| crystal | symmetry | theory | colour parameter L* | a* value | b* value | chroma in the CIE L*a*b* colour space |
|---|---|---|---|---|---|---|
| La2SnSe5 | #55 | r2SCAN+rVV10 | 63 | 1 | -2 | 2 |
| CaLa2Sc | P4/mmm | r²SCAN | 82 | 3 | 2 | 4 |
| Sr3Rh4Ge4 | #217 | r²SCAN | 71 | 4 | -4 | 6 |
| CaAu2Sb2 | P21/m | r2SCAN+rVV10 | 77 | 0.00 | 0.00 | 0.00 |
| MnN | F-43m | r²SCAN | 76 | 0.00 | 11 | 11 |
| VCrCoIr | #47 | r²SCAN | 83 | 0.00 | 1 | 1 |
| CaLaPdGe2 | C2/m | r²SCAN | 71 | 2 | 1 | 2 |
| PrRhGe | #62 | r²SCAN | 74 | -6 | 3 | 6 |
| Sr3Ca2Pd2 | #12 | r²SCAN | 81 | -1 | 18 | 18 |
| RhSi2 | #64 | r²SCAN | 69 | 4 | 6 | 7 |
| TaFeRhPt | #47 | r²SCAN | 83 | -1 | 0.00 | 1 |
| BaInSn | #44 | r²SCAN | 76 | 1 | -2 | 2 |
| YRh4In | #216 | r²SCAN | 86 | -1 | 5 | 5 |
| MgHfNiCu | #216 | r²SCAN | 71 | 3 | 1 | 3 |
| La2Ni4Ge3Sb | P4mm | r²SCAN | 71 | 2 | 6 | 6 |
| HfAu4Al2 | #166 | r²SCAN | 78 | 3 | 5 | 6 |